Calculated properties

- CaZrS3 (space group Pnma), temp. 300 K: DFT-r2SCAN phonon frequency below which 50% of the heat is carried 60 cm^-1, phonon frequency below which 90% of the heat is carried 179 cm^-1